Cu2Zn3As4O16 (P1) was studied in r2SCAN, where its mean Bader basin volume (Cu) equals 10.3 Å³, its mean Bader basin volume (Zn) equals 9.7 Å³, its mean Bader basin volume (As) equals 7.6 Å³ and its mean Bader basin volume (O) equals 14.4 Å³.
CdCuNaS2 (P3m1) was studied in HSE06, where its calculated band gap equals 1.23 eV.